Simulation summary

MgZnSSe (P3m1) / PBEsol / unit cell volume (4 atoms) 89.87 Å³